CoPdPt2 (space group P-1)
functional: r2SCAN meta-GGA
volume of the unit cell (4 atoms): 57.81 Å³